First-principles data

crystal & space group & theory & remark & magnetic moment [μB/formula unit] \\
\hline
Zn16SbP7N24 & Pm & r²SCANh & - & 0.00 \\
Ta$_{2}$Cr$_{3}$Si & P6$_{3}$/mmc, #194 & optB88-vdW & - & 0.00 \\
Ta$_{3}$CoTe & Pmmn, #59 & r²SCAN+rVV10 & - & 0.00 \\
NaSrInWO6 & F-43m & HSE06 & - & 0.00 \\
ErCoAgB$_{2}$ & I$\bar{4}$m2, #119 & PBEsol+SOC & another spin order may be lower & 2.51 \\
LiSn$_{2}$Te$_{3}$ & P3$_{1}$12, #151 & r2SCAN & - & 0.00 \\
Mn$_{2}$GaAl$_{2}$Ge & P4mm, #99 & PBEsol & another spin order may be lower & 3.84 \\
Li$_{2}$CdSiS$_{4}$ & I$\bar{4}$, #82 & HSEsol & - & 0.00 \\
HoMn$_{2}$Si$_{2}$ & I4/mmm, #139 & rev-vdW-DF2+U & other calculations of this phase find no net moment & 7.32 \\
CaV4O6 & P21/m & r²SCAN+U & - & 0.00 \\
Hf$_{18}$Si$_{11}$N$_{31}$ & P$\bar{6}$2m, #189 & r2SCAN & - & 0.00 \\
NaTaPd6 & Pmmn & r2SCAN & - & 0.00 \\
ZrTiNbAs & I-4 & r2SCAN & - & 0.00 \\
RbI$_{2}$Br & Pnma, #62 & r²SCAN+rVV10 & - & 0.00 \\
InPaN$_{2}$ & R3m, #160 & r2SCAN & - & 0.00 \\
Ag2MgSnTe4 & I-4 & r2SCAN & - & 0.00 \\